Calculated properties

Within r²SCAN+rVV10, CuAuBi (P-3m1) is found to have a per-atom electron population of the occupied Bi(6p) states of 3.3 and a centroid of the occupied Bi 6p PDOS (E$_F$ = 0) of -2.94 eV.
Ti3Nb2In3 (Immm) was studied in r²SCAN, where its relative change in magnetic moment per unit volumetric strain, (dM/M)/(dV/V) equals 1.55 and its bulk modulus B equals 115 GPa.
MoNi$_2$Rh (#62) was studied in r²SCAN, where its per-atom electron population of the occupied Mo(4d) states equals 5.2, its centroid of the occupied Mo 4d PDOS (E$_F$ = 0) equals -3.35 eV, its per-atom electron population of the occupied Ni(3d) states equals 8.8, its centroid of the occupied Ni 3d PDOS (E$_F$ = 0) equals -2.20 eV, its per-atom electron population of the occupied Rh(4d) states equals 8.2 and its centroid of the occupied Rh 4d PDOS (E$_F$ = 0) equals -3.38 eV.
WCoNi4 (C2/m) was studied in r²SCAN, where its μ_0M_s equals 0.53 T and its spin polarization of the density of states at the Fermi level equals -50 %.
Hf$_4$CoGa$_3$ (#25) was studied in r²SCAN, where its relative change in magnetic moment per unit volumetric strain, (dM/M)/(dV/V) equals 3.00 and its bulk modulus B equals 131 GPa.
Within r²SCAN, Al$_5$Si (#189) is found to have an interband contribution to ε$_2$ at 0.5 eV of 179, an interband contribution to ε$_2$ at 0.75 eV of 146, an interband contribution to ε$_2$ at 1 eV of 104, an interband contribution to ε$_2$ at 1.25 eV of 60, an interband contribution to ε$_2$ at 1.5 eV of 38 and an interband contribution to ε$_2$ at 2 eV of 19.
Within r²SCAN, La$_4$O$_5$ (#164) is found to have a crystallographic density D$_x$ of 6.00 g/cm3, a decomposition energy ΔE$_d$ (compound minus competing phases) of 33 meV/atom and a cohesive energy per atom of 6.70 eV atom⁻¹.
Within r²SCAN+SOC, holes in MgHgZn$_2$S$_4$ (#121) is found to have a peak relaxation-time-normalized power factor at 300 K of 18 ×10¹⁰ W/(m K² s), a peak relaxation-time-normalized power factor at 600 K of 52 ×10¹⁰ W/(m K² s) and a peak relaxation-time-normalized power factor at 900 K of 82 ×10¹⁰ W/(m K² s).